Computed values

At the r2SCAN level, Ca2MgTl4Al2 (C2/m) (remark: doubtful: the cell and its end members may not have kept one structure) shows an energy of mixing ΔE_mix (reference states: Ca3Tl4Al2 and Mg3Tl4Al2, both in space group C2/m) of -17.71 meV/atom.